SevenNet-0 (machine-learned potential) run on rhombohedral AlGaO3 in R-3, no. 148 finished: cell volume V (hexagonal axes) = 282.6 Å³, number of formula units Z = 6
DFT (PBEsol) run on orthorhombic Pt2CuZn in Pmmm, no. 47 finished: cell volume V (4 atoms) = 54.36 Å³, volume per atom = 13.59 Å³
DFT (PBE) run on CoNiSi in P3m1 finished: cell volume V (6 atoms) = 65.47 Å³
PET-OMat-S (machine-learned potential) run on hexagonal NiAg in P-6m2, no. 187 finished: cell volume V = 28.52 Å³, number of atoms in the cell = 2
r2SCAN meta-GGA run on tetragonal Rb2NbO3F in I4mm, no. 107 finished: cell volume V (14 atoms) = 232.0 Å³
r2SCAN+rVV10 run on trigonal MoTi3S4Se4 in P3m1, no. 156 finished: cell volume V (12 atoms) = 247.3 Å³, volume per atom = 20.60 Å³
DFT (PBEsol) run on inverse perovskite Ca3SnO finished: cell volume V (Z = 1) = 108.8 Å³, volume per atom = 21.77 Å³
SevenNet-0 (machine-learned potential) run on tetragonal ZnIn2SiO6 in P4/mmm, no. 123 finished: cell volume V (Z = 1) = 106.1 Å³
BEEF-vdW run on rhombohedral La2CCl in R-3m, no. 166 finished: cell volume V (hexagonal axes, Z = 3) = 288.1 Å³, volume per atom = 24.00 Å³
N12 run on tetragonal Ba2ZrNbO6 in P4/mmm, no. 123 finished: cell volume V (Z = 1) = 139.6 Å³
PET-OMat-S (machine-learned potential) run on trigonal Sn5Ge4Si3 in P3m1, no. 156 finished: cell volume V = 335.0 Å³, number of atoms in the cell = 12, volume per atom = 27.92 Å³
DFT (PBEsol) run on TaCu3Al2 in P4/mmm finished: cell volume V = 79.96 Å³, number of formula units Z = 1
DFT (PBEsol) run on rhombohedral In3GaO6 in R3, no. 146 finished: cell volume V (hexagonal axes, 30 atoms) = 358.4 Å³
r2SCAN+U run on monoclinic EuNiF5 in C2/c, no. 15 finished: cell volume V (28 atoms) = 413.6 Å³, volume per atom = 14.77 Å³
r2SCAN meta-GGA run on rhombohedral Sr2Pd5Au12 in R-3m, no. 166 finished: cell volume V (hexagonal axes) = 1086 Å³, number of atoms in the cell = 57
DFT (PBEsol) run on orthorhombic ScAl4N5 in Immm, no. 71 finished: cell volume V = 178.7 Å³, number of atoms in the cell = 20
r2SCAN+rVV10 run on orthorhombic MgIn2Se4 in Cmcm, no. 63 finished: cell volume V = 803.0 Å³, number of atoms in the cell = 28
r2SCAN+rVV10 run on monoclinic HoScO2Cl2 in P2_1/m, no. 11 finished: cell volume V (12 atoms) = 195.0 Å³
r2SCAN meta-GGA run on brunogeierite (Fe2GeO4) finished: cell volume V (56 atoms) = 591.4 Å³
DFT (PBEsol) run on CaZn5 in P6/mmm finished: cell volume V (6 atoms) = 100.7 Å³
DFT-LDA run on rhombohedral Sc3AlO6 in R-3, no. 148 finished: cell volume V (hexagonal axes) = 632.6 Å³, number of atoms in the cell = 60
r2SCAN+rVV10 run on Ba3Sb2P in P-62m finished: cell volume V (Z = 2) = 471.0 Å³, volume per atom = 39.25 Å³
rev-vdW-DF2 run on skutterudite CoSb3 finished: cell volume V = 748.5 Å³, number of formula units Z = 8, volume per atom = 23.39 Å³
r2SCAN meta-GGA run on LiMoO2(AsO4) in P21 finished: cell volume V = 453.2 Å³, number of formula units Z = 4
EAM (force field) run on hexagonal Na in P6_3/mmc, no. 194 finished: cell volume V = 86.43 Å³, number of atoms in the cell = 2
HSE06+D3 run on defect chalcopyrite CdIn2Te4 in I-4, no. 82 finished: cell volume V = 469.0 Å³, number of atoms in the cell = 14, volume per atom = 33.50 Å³
DFT (PBE) run on cubic Nb in Im-3m, no. 229 finished: cell volume V (2 atoms) = 36.13 Å³
PET-MAD-S 1.6 (machine-learned potential) run on Mg2AgAu3Hg10 in Cm finished: cell volume V = 734.8 Å³, number of atoms in the cell = 32, volume per atom = 22.96 Å³
PET-OMat-S (machine-learned potential) run on tetragonal Mn5Fe4Ni in P4/mmm, no. 123 finished: cell volume V = 113.4 Å³, number of atoms in the cell = 10, volume per atom = 11.34 Å³
DFT (PBE) run on cubic PbSe in I2_13, no. 199 finished: cell volume V = 447.4 Å³, number of atoms in the cell = 16, volume per atom = 27.96 Å³
PET-OMat-S (machine-learned potential) run on rhombohedral KRb2TlCl6 in R-3, no. 148 finished: cell volume V (hexagonal axes, 30 atoms) = 1037 Å³, volume per atom = 34.57 Å³
r2SCAN meta-GGA run on hexagonal ScRu3Si2 in P6/mmm, no. 191 finished: cell volume V = 92.34 Å³, number of formula units Z = 1